PBEsol+SOC gives Hf3V (space group Fm-3m) (remark: another spin order may be lower) a magnetic moment of 1.51 μB per formula unit.
r2SCAN+rVV10 gives lanthanum monoxide (LaO) (space group No. 164) (remark: the magnetic order is undecided) a total magnetic moment of 0.1 μB/formula unit.
r2SCAN+rVV10 predicts that KHCO3 (space group P21/c) has a total magnetic moment per formula unit of 0.00 μB.
DFT-r2SCAN gives ReNi$_2$P$_3$ (space group No. 187) a magnetic moment of 0.00 μB per formula unit.
DFT-r2SCAN gives ZrPd$_4$Au$_4$ (space group No. 139) a total magnetic moment of 0.00 μB/formula unit.
DFT-r2SCAN gives Li$_{63}$Al$_8$N$_8$ (space group No. 156) a total magnetic moment per formula unit of 0.00 μB.
DFT-r2SCAN predicts that Na$_2$ZrTeO$_6$ (space group No. 148) has a net magnetisation per formula unit of 0.00 μB.
DFT-r2SCAN gives Cd$_2$As$_2$Te (space group No. 17) a total magnetic moment of 0.00 μB/formula unit.